First-principles data

As measured, PbS (Fm-3m) has a Grüneisen parameter of 1.94 (derived from expansion, compressibility and heat capacity), a heat capacity of 49.6 J/(mol K) (galena, 273 K) and a standard entropy of 91.3 J/(mol K) (cubic, 298 K).
Task: estimate the DFT-LDA result for galena (PbS).
Answer: average Grüneisen parameter at room temperature 2.157, constant-pressure heat capacity (Cp) at room temperature 49.90 J/(mol K) and entropy (298.15 K) 87.88 J/(mol K)

Experiment gives KBr (Fm-3m) a Grüneisen parameter of 1.43 (adiabatic decompression) and a heat capacity of 52.3 J/(mol K) (298 K).
Q: What does DFT (PBEsol) give for rock-salt KBr (Fm-3m) (remark: doubtful)?
A: The average Grüneisen parameter at room temperature is 1.598 and the constant-pressure heat capacity (Cp) at room temperature is 51.84 J/(mol K).

Task: estimate the DFT (PBEsol) result for delafossite ScCuO2 (R-3m, No. 166).
Answer: average Grüneisen parameter at room temperature 0.353, constant-pressure heat capacity (Cp) at room temperature 78.80 J/(mol K) and entropy (298.15 K) 89.68 J/(mol K)